DFT results

Calculations on Y5As4Se [Immm] with r2SCAN meta-GGA yield an absorption of a small sphere in water (400 to 700 nm) of 9.7 μm²/μm³ and an absorption of a small sphere in water (700 to 1350 nm) of 9.5 μm²/μm³. Calculations on VN2O7 [P21/c] (no spin) with r²SCAN+U+rVV10 yield a density of 2.45 g/cm³.